crystal	symmetry	functional	remark	result
BaCaHg₂O₄	P4/mmm	GGA-PBE	-	cell volume V 138.5 Å³; number of formula units Z 1
Sr₂Ni₅Sn₄	C2/m	r2SCAN meta-GGA	-	unit cell volume 455.2 Å³; number of atoms in the cell 22
NaSrAs	F4̄3m	MS2	-	unit cell volume 370.9 Å³; number of formula units Z 4
RhCu₆Au	Immm	r2SCAN meta-GGA	-	volume of the unit cell 202.6 Å³; number of atoms in the cell 16
Pd3HgCd3Sn	Pm	SevenNet-l3i5 (machine-learned potential)	-	cell volume V (8 atoms) 152.6 Å³
KSbSe₂	P1̄	RPBE	-	unit-cell volume 612.0 Å³; number of formula units Z 4
BaZn₂GaGe	I4̄m2	r2SCAN meta-GGA	-	volume of the conventional unit cell 218.9 Å³; number of atoms in the cell 10
SiSbTe₃	R3̄	r2SCAN+D3(BJ)	-	unit cell volume (hexagonal axes, 30 atoms) 970.5 Å³; volume per atom 32.35 Å³
Pd₃Au₃Ag₃In₅Sn	R3	GGA-PBEsol	-	volume of the conventional unit cell (hexagonal axes) 879.2 Å³; number of formula units Z 3; volume per atom 19.54 Å³
La4Ni13C4	Cmmm	GGA-PBE	-	conventional cell volume 578.3 Å³; number of atoms in the cell 42; volume per atom 13.77 Å³
Ba₂HfRuO₆	P4/mmm	SevenNet-0 (machine-learned potential)	not the ground state	volume of the conventional unit cell (Z = 1) 141.9 Å³
Eu₃MgSi₂O₈	P2₁/c	r2SCAN meta-GGA	-	unit cell volume 712.9 Å³; number of formula units Z 4
ThCo₂Si₂	I4/mmm	r2SCAN+rVV10	-	unit cell volume (10 atoms) 155.2 Å³
Ba₂TiMoO₆	Fm3̄m	GGA-PBE	-	conventional cell volume (40 atoms) 533.1 Å³; volume per atom 13.33 Å³
Nb2MoAlC2	P63mc	PET-OMAD-S (machine-learned potential)	-	volume of the conventional unit cell 153.7 Å³; number of formula units Z 2; volume per atom 12.81 Å³
Re₆CdGeC₂	P4/mmm	GGA-PBEsol	-	unit cell volume 135.9 Å³; number of formula units Z 1
BaMgAgGa	R3m	PET-OMat-S (machine-learned potential)	-	volume of the unit cell (hexagonal axes, 12 atoms) 347.2 Å³
Co₂Pd	I4/mcm	GGA-PBEsol	-	volume of the conventional unit cell 157.6 Å³; number of atoms in the cell 12
Cu3Ru4O12	Im-3	r2SCAN meta-GGA	-	unit cell volume 395.6 Å³; number of formula units Z 2
ordered GaP₀.₅As₀.₅	P3m1	GFN1-xTB (tight binding)	-	unit cell volume 92.69 Å³; number of atoms in the cell 4; volume per atom 23.17 Å³
HfWO₄	Pmn2₁	PET-OMat-S (machine-learned potential)	doubtful: it relaxed to a cell whose proportions differ from the given one's by over 8%	cell volume 150.5 Å³; number of atoms in the cell 12
LuCu6O8	Fm-3m	r2SCAN meta-GGA	-	unit-cell volume 772.0 Å³; number of atoms in the cell 60
ordered BaTe₀.₂Se₀.₈	Immm	MACE-MPA-0 (machine-learned potential)	-	unit cell volume (20 atoms) 769.9 Å³
CaCu₂Al	R3̄m	PBEsol+D3(BJ)	-	cell volume V (hexagonal axes, Z = 3) 214.5 Å³; volume per atom 17.88 Å³
K3TiCl6	R-3	PET-OMat-S (machine-learned potential)	-	unit cell volume (hexagonal axes, 30 atoms) 921.0 Å³
Bi₄O₄Br₃Cl	I4mm	PBE+D3(BJ)	-	volume of the unit cell 489.8 Å³; number of formula units Z 2
HgZn₄S₃Se₂	Imm2	PET-OMat-S (machine-learned potential)	-	unit cell volume 455.6 Å³; number of atoms in the cell 20
Fe2NiPt	Pmmm	GGA-PBEsol	-	volume of the conventional unit cell (Z = 1) 48.65 Å³; volume per atom 12.16 Å³
Ni₃CdN	Pm3̄m	r2SCAN meta-GGA	-	volume of the unit cell (5 atoms) 55.60 Å³
pyrochlore Lu₂Sn₂O₇	-	r2SCAN+rVV10	-	conventional cell volume (88 atoms) 1088 Å³
alpha-Ge	-	GGA-PBE	-	unit cell volume 191.9 Å³; number of atoms in the cell 8
Te₂O₃F₃	R3̄	r2SCAN+rVV10	-	unit cell volume (hexagonal axes) 1432 Å³; number of formula units Z 12